Calculated properties

Calculations on Fe₆VSi (#123) with r²SCAN yield a net moment of 11.98 μB/formula unit. With r²SCAN, we obtain for Ta3Mn3C (I41md) a net moment of 2.23 μB/formula unit.